Simulation summary

Formula & Space group & Case & Functional & Remark & Result \\
\hline
Ca5Ge5Si2 & C2/m & - & r2SCAN & - & Ge 4s electron count per atom (filled states) 1.6; germanium 4s band centre (filled states only, Fermi level at zero) -8.20 eV; Ge 4p electron count per atom (filled states) 3.4; germanium 4p band centre (filled states only, Fermi level at zero) -2.33 eV; Si 3p electron count per atom (filled states) 3.2; silicon 3p band centre (filled states only, Fermi level at zero) -3.42 eV \\
CuSnSbSe$_3$ & P2$_1$/m & (001) facet, 8.7 Å film & HSE06 & - & computed E$_{gap}$ 0.96 eV \\
Ba$_2$PdSi & R3m & - & r²SCAN+rVV10 & - & avg. Bader charge (Ba) 0.86 e; avg. Bader charge (Pd) -1.02 e; avg. Bader charge (Si) -0.70 e \\
Tl$_3$BiPo & P2$_1$/m & - & r²SCAN+rVV10 & - & density of states at the Fermi level 0.077 per eV per atom \\
Ba$_2$GeTe$_4$ & Ama2 & - & r²SCAN+rVV10 & - & hull distance 37 meV atom⁻¹; cohesive energy of the solid 3.88 eV/atom; crystal density 5.26 g/cm3; E$_{form}$ (SOC) -1.230 eV/atom \\
Sc3FeCo2 & P4/mmm & - & r2SCAN & - & logarithmic volume derivative of the magnetic moment 1.48; K 86.9 GPa \\
Co$_2$NiIr & P2/m & - & r2SCAN & - & Ni atomic magnetic moment μ(Ni) 0.66 Bohr magnetons; Ir atomic magnetic moment μ(Ir) 0.60 Bohr magnetons \\
KGdNiO3 & Cmcm & - & r²SCAN+U & - & m*$_{DOS}$ (electrons) 9.0 m_0; N$_C$ (300 K) 6.8e+20 per cm³; separation between the lowest conduction band and the next one of the same spin 0.00 eV; valence-band hole effective mass 4.9 m_0; m$_h$* (DOS) 10 m_0; effective density of states at the valence band edge at 300 K 8.5e+20 per cm³ \\
WFe & P6$_3$/mmc & - & r²SCAN with spin-orbit coupling in second variation & - & orbital contribution μ$_L$ to the moment of the most magnetic atom in r²SCAN 0.145 Bohr magnetons \\
Sc$_4$IrPt$_3$ & Pmmm & - & r2SCAN & - & volume 17.4 Å³/atom \\
Fm-3m Al(111) on P63/m Sr3GaN3(0001) & - & - & r²SCAN+rVV10 & this method failed a lab check: work of separation & separation work 1.46 J/m² \\
Pt(111) on HfO2(100) (polar orthorhombic hafnia structure) & - & - & r²SCAN+rVV10 & - & interfacial distance 1.79 angstrom \\
CuNpI$_6$ & C2/m & - & r²SCAN+U+rVV10 & - & computed E$_g$ (direct) 0.45 eV \\
La$_2$Rh$_6$B & Fm$\bar{3}$m & - & PBEsol+DMFT at 600 K with a fixed double counting & - & magnetic-ion PDOS normalized to the total DOS at the poorer DMFT gap edge (0 when the gap is absent or determined by a wide band) 0.00 % \\
CoNi$_5$ & Cmmm & - & r2SCAN & - & formation energy 0.00 eV/atom \\
Hf$_6$RuZn$_5$ & Cmmm & - & r2SCAN & - & avg. Bader charge (Hf) 1.21 e; avg. Bader charge (Ru) -2.06 e; avg. Bader charge (Zn) -1.05 e \\
Hf2PdH2 & I4/mmm & - & r2SCAN & metallic, and in good metals electrons carry most of the heat & Pugh ratio (K/G) 4.62; longitudinal acoustic velocity 4.00 km s⁻¹; S-wave velocity V$_S$ 1.64 km s⁻¹; Debye velocity 1.85 km s⁻¹; θ$_{Debye}$ 238 K; lower limit of lattice thermal conductivity 0.75 W/(m·K) \\
BaDyCuTe$_3$ & Cmcm & at 600 K & r²SCAN+rVV10 & - & ω at 50% κ$_{ph}$ accumulation (100 nm grains) 38 cm⁻¹; ω at 90% κ$_{ph}$ accumulation (100 nm grains) 94 cm⁻¹ \\
W$_5$MoN$_6$ & P$\bar{6}$m2 & - & MACE-MPA-0 (machine-learned potential) & - & volume 9.9 Å³/atom \\
TaIr & Pmma & - & r2SCAN & - & Im ε$_{inter}$ at ħω = 0.5 eV 98; Im ε$_{inter}$ at ħω = 0.75 eV 68; Im ε$_{inter}$ at ħω = 1 eV 36; Im ε$_{inter}$ at ħω = 1.25 eV 25; Im ε$_{inter}$ at ħω = 1.5 eV 19; Im ε$_{inter}$ at ħω = 2 eV 21 \\
La$_4$Ir$_2$S & C2/m & - & r2SCAN & - & elastic tensor component C$_{11}$ 53.2 GPa; elastic tensor component C$_{12}$ 28.1 GPa; elastic tensor component C$_{13}$ 32.2 GPa; elastic tensor component C$_{22}$ 85.7 GPa; elastic tensor component C$_{23}$ 37.5 GPa; elastic tensor component C$_{33}$ 80.1 GPa \\
3R-WS2 & R3m & - & r²SCAN + SOC & The undoped crystal's own electrons and holes change the coefficient by 10 μV/K or more up to 10¹⁸ per cm³ at 900 K, and the second set's often at heavier doping and lower temperature too. Those values hang on the gap, and on giving electrons and holes the same relaxation time. r2SCAN usually makes a gap too narrow. HSE06 gives these bands a gap of 1.45 eV & S (undoped, 600 K) -106 uV/K; S (undoped, 900 K) -85 uV/K \\
BaCa$_2$O$_3$ & Cmcm & - & r2SCAN & - & crystal density 4.23 g/cm3; cohesive energy of the solid 5.14 eV/atom \\
ZnIn2PbCl6 & R3 & - & HSE06 & - & lowest zone-centre optic mode frequency (negative when imaginary) 28.05 cm⁻¹ \\
shirokshinite (KNaMg$_2$Si$_4$O$_{10}$F$_2$) & - & - & r2SCAN & - & conduction-band Fröhlich electron–phonon coupling constant 3.18; electron-polaron binding energy E$_b$ 186 meV; electron polaron mass 0.99 m_0; Fröhlich electron-phonon coupling parameter for holes 13.0; mean polar LO phonon energy 56 meV \\
Pd$_7$Al & I4/mmm & -1.6% biaxial strain in the (001) plane & r2SCAN & - & cell parameter a 3.826 angstrom; lattice parameter c 15.95 angstrom; crystal density 10.98 g/cm3; mean nearest-neighbour distance 2.705 angstrom; shortest Pd–neighbor distance in the first coordination shell 2.705 angstrom; maximum distance from Pd to its first-shell neighbors 2.819 angstrom \\
CaAg$_2$O$_4$ & I4$_1$/a & interstitial O, in equilibrium with the phases into which the crystal would decompose & r²SCAN with HSE06 band edges & - & formation energy ΔE$_f$ with the Fermi level at the center of the bandgap 1.98 eV \\
CaAgSbTe3 & P21/m & Ca vacancy & r²SCAN+rVV10 with HSE06 band edges & - & (-1/0) level relative to the valence band maximum 0.00 eV; (-1/0) level's depth below the conduction band minimum 1.21 eV; (-2/-1) level relative to the valence band maximum 0.01 eV; (-2/-1) level's depth below the conduction band minimum 1.21 eV \\
R$\bar{3}$c Al$_2$O$_3$(01$\bar{1}$2) with a R$\bar{3}$m BaTiF$_6$(01$\bar{1}$2) overlayer, fit 2 & - & - & r²SCAN+rVV10 with HSE06 band edges & - & valence band offset E$_v$(BaTiF$_6$) − E$_v$(Al$_2$O$_3$) -2.87 eV; conduction band offset E$_c$(BaTiF$_6$) − E$_c$(Al$_2$O$_3$) -4.43 eV \\
Pb$_2$Ge$_3$C & Cm & - & r2SCAN & - & lowest zone-centre optic mode frequency (negative when imaginary) 43.83 cm⁻¹ \\
PbIn2CrF8 & P-1 & - & r²SCAN+U & - & Pb 6s electron count per atom (filled states) 1.9; lead 6s band centre (filled states only, valence band top at zero) -6.32 eV; Pb 6p electron count per atom (filled states) 0.6; lead 6p band centre (filled states only, valence band top at zero) -5.48 eV; In 5s electron count per atom (filled states) 0.8; indium 5s band centre (filled states only, valence band top at zero) -4.49 eV \\
MgFe$_2$Mo$_2$O$_8$Cl$_2$ & C2/m & - & r²SCAN+U & - & formation energy -1.93 eV/atom \\